Simulation summary

At the DFT (r2SCAN) level, ZrMgN2 (space group Pnma) shows a F_vib(50 K) of 72 meV/atom, a F_vib(100 K) of 71 meV/atom, a F_vib(200 K) of 64 meV/atom, a F_vib(298 K) of 51 meV/atom, a F_vib(600 K) of -25 meV/atom and a F_vib(1000 K) of -180 meV/atom.

According to DFT (r2SCAN), InZr2P3O12 (space group R-3c) has a F_vib(50 K) of 86 meV/atom, a F_vib(100 K) of 83 meV/atom, a F_vib(200 K) of 72 meV/atom, a F_vib(298 K) of 55 meV/atom, a F_vib(600 K) of -31 meV/atom and a F_vib(1000 K) of -197 meV/atom.

At the r²SCAN+U+rVV10 level, CrF5 (space group Pbcm) shows a F_vib(50 K) of 64 meV/atom, a F_vib(100 K) of 61 meV/atom, a F_vib(200 K) of 48 meV/atom, a F_vib(298 K) of 28 meV/atom, a F_vib(600 K) of -72 meV/atom and a F_vib(1000 K) of -258 meV/atom.

According to DFT (r2SCAN), double perovskite NbInBa2O6 has a F_vib(50 K) of 54 meV/atom, a F_vib(100 K) of 51 meV/atom, a F_vib(200 K) of 38 meV/atom, a F_vib(298 K) of 17 meV/atom, a F_vib(600 K) of -87 meV/atom and a F_vib(1000 K) of -282 meV/atom.

According to DFT (r2SCAN), Ba2Ir3O9 (space group I23) has a F_vib(50 K) of 63 meV/atom, a F_vib(100 K) of 61 meV/atom, a F_vib(200 K) of 50 meV/atom, a F_vib(298 K) of 32 meV/atom, a F_vib(600 K) of -60 meV/atom and a F_vib(1000 K) of -239 meV/atom.

At the DFT (r2SCAN) level, β-SrCN2 shows a F_vib(50 K) of 96 meV/atom, a F_vib(100 K) of 93 meV/atom, a F_vib(200 K) of 82 meV/atom, a F_vib(298 K) of 63 meV/atom, a F_vib(600 K) of -27 meV/atom and a F_vib(1000 K) of -198 meV/atom.

At the DFT (r2SCAN) level, Bi3O4Cl (space group C2/c) shows a F_vib(50 K) of 44 meV/atom, a F_vib(100 K) of 39 meV/atom, a F_vib(200 K) of 20 meV/atom, a F_vib(298 K) of -9 meV/atom, a F_vib(600 K) of -136 meV/atom and a F_vib(1000 K) of -362 meV/atom.

According to r²SCAN+rVV10, GeSiSe3 (space group C2/m) has a F_vib(50 K) of 33 meV/atom, a F_vib(100 K) of 28 meV/atom, a F_vib(200 K) of 7 meV/atom, a F_vib(298 K) of -25 meV/atom, a F_vib(600 K) of -164 meV/atom and a F_vib(1000 K) of -407 meV/atom.

At the r²SCAN+rVV10 level, RuLiCs2Cl6 (space group P-3m1) shows a F_vib(50 K) of 29 meV/atom, a F_vib(100 K) of 23 meV/atom, a F_vib(200 K) of 0.0 meV/atom, a F_vib(298 K) of -33 meV/atom, a F_vib(600 K) of -179 meV/atom and a F_vib(1000 K) of -432 meV/atom.

According to DFT (r2SCAN), ThCN (space group C2/m) has a F_vib(50 K) of 67 meV/atom, a F_vib(100 K) of 65 meV/atom, a F_vib(200 K) of 53 meV/atom, a F_vib(298 K) of 33 meV/atom, a F_vib(600 K) of -67 meV/atom and a F_vib(1000 K) of -254 meV/atom.

At the r²SCAN+rVV10 level, Bi2Ge3Se6 (space group R3m) shows a F_vib(50 K) of 19 meV/atom, a F_vib(100 K) of 12 meV/atom, a F_vib(200 K) of -16 meV/atom, a F_vib(298 K) of -55 meV/atom, a F_vib(600 K) of -222 meV/atom and a F_vib(1000 K) of -502 meV/atom.

At the DFT (r2SCAN) level, NZP-type TlZr2P3O12 shows a F_vib(50 K) of 86 meV/atom, a F_vib(100 K) of 83 meV/atom, a F_vib(200 K) of 73 meV/atom, a F_vib(298 K) of 55 meV/atom, a F_vib(600 K) of -30 meV/atom and a F_vib(1000 K) of -195 meV/atom.

According to r²SCAN+rVV10, BiInSe2 (space group R3m) has a F_vib(50 K) of 14 meV/atom, a F_vib(100 K) of 5 meV/atom, a F_vib(200 K) of -28 meV/atom, a F_vib(298 K) of -74 meV/atom, a F_vib(600 K) of -258 meV/atom and a F_vib(1000 K) of -562 meV/atom.

According to DFT (r2SCAN), Ca3Al3N5 (space group P-1) has a F_vib(50 K) of 76 meV/atom, a F_vib(100 K) of 75 meV/atom, a F_vib(200 K) of 68 meV/atom, a F_vib(298 K) of 54 meV/atom, a F_vib(600 K) of -21 meV/atom and a F_vib(1000 K) of -176 meV/atom.

At the r²SCAN+rVV10 level, CsCu3S2 (space group P-3m1) shows a F_vib(50 K) of 30 meV/atom, a F_vib(100 K) of 23 meV/atom, a F_vib(200 K) of -1 meV/atom, a F_vib(298 K) of -37 meV/atom, a F_vib(600 K) of -187 meV/atom and a F_vib(1000 K) of -446 meV/atom.

At the DFT (r2SCAN) level, InNaO2 (space group R-3m) shows a F_vib(50 K) of 55 meV/atom, a F_vib(100 K) of 53 meV/atom, a F_vib(200 K) of 43 meV/atom, a F_vib(298 K) of 25 meV/atom, a F_vib(600 K) of -69 meV/atom and a F_vib(1000 K) of -252 meV/atom.

At the r²SCAN+rVV10 level, beta-HgS (space group F-43m) shows a F_vib(50 K) of 24 meV/atom, a F_vib(100 K) of 15 meV/atom, a F_vib(200 K) of -16 meV/atom, a F_vib(298 K) of -58 meV/atom, a F_vib(600 K) of -229 meV/atom and a F_vib(1000 K) of -515 meV/atom.

At the DFT (r2SCAN) level, Pd3NiHf3As4 (space group Pm) shows a F_vib(50 K) of 27 meV/atom, a F_vib(100 K) of 23 meV/atom, a F_vib(200 K) of 1 meV/atom, a F_vib(298 K) of -31 meV/atom, a F_vib(600 K) of -174 meV/atom and a F_vib(1000 K) of -423 meV/atom.

According to DFT (r2SCAN), InN (space group F-43m) has a F_vib(50 K) of 62 meV/atom, a F_vib(100 K) of 59 meV/atom, a F_vib(200 K) of 47 meV/atom, a F_vib(298 K) of 28 meV/atom, a F_vib(600 K) of -68 meV/atom and a F_vib(1000 K) of -252 meV/atom.

According to DFT (r2SCAN), Al3Sc2Y3O12 (space group Ia-3d) has a F_vib(50 K) of 75 meV/atom, a F_vib(100 K) of 74 meV/atom, a F_vib(200 K) of 68 meV/atom, a F_vib(298 K) of 55 meV/atom, a F_vib(600 K) of -19 meV/atom and a F_vib(1000 K) of -172 meV/atom.

At the DFT (r2SCAN) level, Tm2SrO4 (space group Pnma) shows a F_vib(50 K) of 53 meV/atom, a F_vib(100 K) of 51 meV/atom, a F_vib(200 K) of 39 meV/atom, a F_vib(298 K) of 19 meV/atom, a F_vib(600 K) of -82 meV/atom and a F_vib(1000 K) of -273 meV/atom.

At the DFT (r2SCAN) level, Sn2GeF6 (space group P-1) shows a F_vib(50 K) of 37 meV/atom, a F_vib(100 K) of 32 meV/atom, a F_vib(200 K) of 12 meV/atom, a F_vib(298 K) of -18 meV/atom, a F_vib(600 K) of -152 meV/atom and a F_vib(1000 K) of -388 meV/atom.

According to r²SCAN+rVV10, GaS (space group R3m) has a F_vib(50 K) of 41 meV/atom, a F_vib(100 K) of 38 meV/atom, a F_vib(200 K) of 23 meV/atom, a F_vib(298 K) of -2 meV/atom, a F_vib(600 K) of -118 meV/atom and a F_vib(1000 K) of -332 meV/atom.

At the r²SCAN+rVV10 level, CdBiSe2I (space group C2/m) shows a F_vib(50 K) of 17 meV/atom, a F_vib(100 K) of 8 meV/atom, a F_vib(200 K) of -23 meV/atom, a F_vib(298 K) of -67 meV/atom, a F_vib(600 K) of -244 meV/atom and a F_vib(1000 K) of -540 meV/atom.

At the DFT (r2SCAN) level, Ti5Ge3 (space group P63/mcm) shows a F_vib(50 K) of 40 meV/atom, a F_vib(100 K) of 38 meV/atom, a F_vib(200 K) of 25 meV/atom, a F_vib(298 K) of 2 meV/atom, a F_vib(600 K) of -109 meV/atom and a F_vib(1000 K) of -316 meV/atom.

According to DFT (r2SCAN), MgAl3SiO6(BO3) (space group Pnma) has a F_vib(50 K) of 101 meV/atom, a F_vib(100 K) of 100 meV/atom, a F_vib(200 K) of 96 meV/atom, a F_vib(298 K) of 87 meV/atom, a F_vib(600 K) of 30 meV/atom and a F_vib(1000 K) of -97 meV/atom.

At the DFT (r2SCAN) level, CaCo2Si2 (space group I4/mmm) shows a F_vib(50 K) of 50 meV/atom, a F_vib(100 K) of 48 meV/atom, a F_vib(200 K) of 39 meV/atom, a F_vib(298 K) of 20 meV/atom, a F_vib(600 K) of -78 meV/atom and a F_vib(1000 K) of -265 meV/atom.

At the DFT (r2SCAN) level, AuKO2 (space group Pmmm) shows a F_vib(50 K) of 53 meV/atom, a F_vib(100 K) of 50 meV/atom, a F_vib(200 K) of 35 meV/atom, a F_vib(298 K) of 11 meV/atom, a F_vib(600 K) of -99 meV/atom and a F_vib(1000 K) of -303 meV/atom.

At the DFT (r2SCAN) level, Cu3PO4 (space group P-3m1) shows a F_vib(50 K) of 67 meV/atom, a F_vib(100 K) of 63 meV/atom, a F_vib(200 K) of 48 meV/atom, a F_vib(298 K) of 24 meV/atom, a F_vib(600 K) of -83 meV/atom and a F_vib(1000 K) of -280 meV/atom.

At the DFT (r2SCAN) level, AgLi2SbS4 (space group I-4) shows a F_vib(50 K) of 40 meV/atom, a F_vib(100 K) of 36 meV/atom, a F_vib(200 K) of 18 meV/atom, a F_vib(298 K) of -10 meV/atom, a F_vib(600 K) of -135 meV/atom and a F_vib(1000 K) of -359 meV/atom.

At the r²SCAN+U level, SrMn(SeO4)2 (space group R-3) shows a F_vib(50 K) of 69 meV/atom, a F_vib(100 K) of 66 meV/atom, a F_vib(200 K) of 54 meV/atom, a F_vib(298 K) of 34 meV/atom, a F_vib(600 K) of -63 meV/atom and a F_vib(1000 K) of -246 meV/atom.

According to DFT (r2SCAN), Ca4P6N12S (space group I-43m) has a F_vib(50 K) of 99 meV/atom, a F_vib(100 K) of 98 meV/atom, a F_vib(200 K) of 92 meV/atom, a F_vib(298 K) of 80 meV/atom, a F_vib(600 K) of 13 meV/atom and a F_vib(1000 K) of -125 meV/atom.